At the r²SCAN level, CaZnWO5 (C2/m) shows a density of 4.53 g/cm³, an energy above competing phases of 149 meV/atom and a cohesive energy of 5.63 eV/atom.
According to r²SCAN, Ba2Gd(BO3)2Cl (P21/m) has a mean phonon frequency (Ba) of 93 cm-1, a mean phonon frequency (Gd) of 143 cm-1, a mean phonon frequency (B) of 897 cm-1, a mean phonon frequency (O) of 454 cm-1 and a mean phonon frequency (Cl) of 121 cm-1.
According to r2SCAN shifted to the HSE06 gap with spin–orbit coupling, SrTl2Po2 (R-3m) has a calculated onset above band gap of 0.15 eV, an onset of direct absorption at 10 per μm of 1.55 eV, a direct absorption at 589 nm of 34 per μm and an efficiency of an ideal solar cell 0.5 μm thick by direct absorption of 23.3 %.
At the r2SCAN+U level, Ca5Pb9MnSi9O33 (P-6) shows a nearest neighbours (Si–O) of 1.59 Å, a nearest neighbours (Pb–O) of 2.19 Å, a nearest neighbours (Mn–O) of 2.23 Å and a nearest neighbours (Ca–O) of 2.33 Å.
According to r²SCAN, MoCrAl (I4mm) has a Neel temperature of 1210 K, a mean field temperature of 1490 K, a Curie Weiss temperature of 624 K, a magnon bandwidth of 959 meV and a fastest magnon speed of 160 km/s.
According to r²SCAN, Ti2CuIn (P4/mmm) has a colour CIELAB (L*) of 77, a colour CIELAB (a*) of -1, a colour CIELAB (b*) of 3 and a colour CIELAB (C*) of 4.
At the HSE level, ordered PbSe0.8Te0.2 (R-3m) ((0001)-plane biaxial strain: -1%) shows a strain normal to the (0001) plane of 0.998 %.
According to r²SCAN, ScSnNbO6 (P42nm) has an elastic constant (C11) of 259 GPa, an elastic constant (C12) of 176 GPa, an elastic constant (C13) of 145 GPa, an elastic constant (C33) of 431 GPa, an elastic constant (C44) of 94.7 GPa and an elastic constant (C66) of 203 GPa.
At the r²SCAN level, Ni6GaAl5 (Cmmm) shows a mean Bader charge (Ni) of -1.59 e, a mean Bader charge (Ga) of 0.18 e and a mean Bader charge (Al) of 1.88 e.
At the r2SCAN+U+rVV10 level, Mg2VI6 (P-31m) shows a nearest neighbours (V–I) of 2.87 Å and a nearest neighbours (Mg–I) of 2.91 Å.
At the r²SCAN level, La2Co2Zn2C (C2/m) shows a quadrupole coupling size (Co) of 19.5 MHz, a highest NQR line (Co) of 4.01 MHz, a field gradient Vzz (Zn) of 4.39 ×10²¹ V/m², a field gradient's asymmetry (Zn) of 0.72, a quadrupole coupling size (Zn) of 12.9 MHz and a highest NQR line (Zn) of 3.58 MHz.
According to HSE06 with spin–orbit coupling, ordered AgInTe1.5S0.5 (C2) has a undoped conductivity over relaxation time (600 K) of 0.00031 ×10¹⁸ per Ω m s and a undoped conductivity over relaxation time (900 K) of 0.013 ×10¹⁸ per Ω m s.
According to HSE, Sc4Mo2AsTe (Cmmm) has a density of states within about 0.2 eV of the Fermi level of 1.014 states/eV per atom.
According to r²SCAN, Y3Sc2Zn3 (Immm) has a plasma frequency of 2.84 eV, a rms Fermi velocity of 2.42 ×10⁵ m/s, a resistivity times mean free path of 16.8 ×10⁻¹⁶ Ω m², a lowest plasma frequency of 2.23 eV, a highest plasma frequency of 3.35 eV and a resistivity times mean free path along best axis of 14.1 ×10⁻¹⁶ Ω m².
At the r²SCAN level, V4Cr2Zn3C3 (C2/c) shows a mean Bader basin volume (V) of 9.6 Å³, a mean Bader basin volume (Cr) of 10.7 Å³, a mean Bader basin volume (Zn) of 16.8 Å³ and a mean Bader basin volume (C) of 10.3 Å³.
At the r2SCAN+rVV10 with HSE06 band edges level, the Ga2O3 (01-12) [R-3c]/BaWO4 (101) [I41/a] interface shows a valence offset (film less substrate) of 0.97 eV and a conduction offset (film less substrate) of -0.61 eV.
At the r²SCAN level, Li3NbO4 (I4/mmm) shows a hole mass (in the ab plane) of 1.7 m_e and a hole mass (along c) of 3.2 m_e.
At the HSE level, Cs4B9Se9 (P-1) shows a calculated band gap of 3.3 eV.
At the r²SCAN level, Ca4Cu2Al3 (C2/m) shows an electrons per atom (filled shells, Cu 3d) of 9.8, a band centre from the Fermi level (filled shells, Cu 3d) of -3.44 eV, an electrons per atom (filled shells, Al 3p) of 3.0 and a band centre from the Fermi level (filled shells, Al 3p) of -2.22 eV.
At the GGA-PBE level, Zr2Ag (I4/mmm) shows an energy of formation of -0.1 eV/atom.
According to r2SCAN+rVV10, Na(110) on C-ended WC(0001) (tungsten carbide structure) has a work of separation of 2.11 J/m², a work of adhesion (at most twice the metal's surface energy) of 0.53 J/m², a contact angle of 0 degrees and a spacing of 1.80 Å.
At the GGA-PBEsol level, Co4Pt (Immm) shows a lowest optical phonon at the zone centre (negative if imaginary) of 104.7 cm⁻¹.
At the r²SCAN level, ordered Al0.25Ga0.75As0.25Sb0.75 (Pmm2) shows a mean electron mass of 0.13 m_e.
At the HSE level, Rb3Ca2PaO6 (C2/m) shows a calculated band gap of 5.3 eV.